Simulation summary

[r²SCAN] TiWSn2 (P-1): unit cell volume = 1631 Å³, number of formula units Z = 20
[r²SCAN] Mg4Pd7Au (P-1, triclinic): volume of the conventional unit cell = 188.2 Å³, number of formula units Z = 1, volume per atom = 15.68 Å³
[EAM (force field)] TiMo7 (P2/m, monoclinic): volume of the conventional unit cell (Z = 1) = 126.6 Å³, volume per atom = 15.83 Å³
[GGA-PBEsol] antiperovskite MgCCo3: volume of the conventional unit cell = 51.84 Å³, number of formula units Z = 1
[r2SCAN+rVV10] PbHfO4 (Pc, monoclinic): conventional cell volume = 147.7 Å³, number of formula units Z = 2
[r2SCANh] In5GaP5As (P3m1, trigonal): unit cell volume = 300.5 Å³, number of formula units Z = 1
[MACE-MPA-0 (machine-learned potential)] MnPtAgGe (F-43m, cubic): unit cell volume = 257.0 Å³, number of formula units Z = 4
[GGA-PBEsol] Ni2Cu2In5Bi (P3m1): unit-cell volume = 188.8 Å³, number of atoms in the cell = 10
[r²SCAN] B2 ScRu: cell volume = 32.78 Å³, number of atoms in the cell = 2, volume per atom = 16.39 Å³
[GGA-PBEsol] Ba2ZrTiO6 (Amm2): conventional cell volume = 276.0 Å³, number of formula units Z = 2, volume per atom = 13.80 Å³
[GGA-PBEsol] MgCd3S2Se2 (R3m, rhombohedral): cell volume V (hexagonal axes) = 492.3 Å³, number of formula units Z = 3
[r²SCAN] Sc5Al3 (C2/m): unit-cell volume = 699.5 Å³, number of formula units Z = 4, volume per atom = 21.86 Å³
[AM05] CsCl-type LiHg (Pm-3m): cell volume V = 35.31 Å³, number of atoms in the cell = 2
[r²SCAN] YbAl2C2 (P-3m1): volume of the conventional unit cell = 63.15 Å³, number of formula units Z = 1, volume per atom = 12.63 Å³
[GGA-PBEsol] Be2Zn2STe3 (R3m, rhombohedral): volume of the conventional unit cell (hexagonal axes) = 546.2 Å³, number of formula units Z = 3
[r²SCAN] CrNi6Zn3 (P21/m, monoclinic): cell volume (Z = 2) = 227.4 Å³, volume per atom = 11.37 Å³
[GGA-PBE] thallous chloride (TlCl) (F-43m, cubic): cell volume = 372.5 Å³, number of atoms in the cell = 8
[r2SCAN+U] CaDyV2O6 (P-1, triclinic): unit-cell volume = 219.8 Å³, number of atoms in the cell = 20
[HSE] In3Al2BAs6 (Cm, monoclinic): unit cell volume (24 atoms) = 570.1 Å³
[GGA-PBE] CdZnPBr (Cm): conventional cell volume (8 atoms) = 201.3 Å³
[r²SCAN] CaMgAg4Ga2 (R-3m, rhombohedral): volume of the conventional unit cell (hexagonal axes) = 453.6 Å³, number of formula units Z = 3
[MACE-MPA-0 (machine-learned potential)] FePt3Pd2 (Pmmm): unit cell volume = 180.5 Å³, number of formula units Z = 2
[MACE-MPA-0 (machine-learned potential)] CoRh (P-6m2, hexagonal): cell volume (Z = 1) = 25.78 Å³, volume per atom = 12.89 Å³
[r²SCAN] sodium zinc orthosilicate (Na2ZnSiO4) (Pc, monoclinic): volume of the unit cell (Z = 2) = 199.4 Å³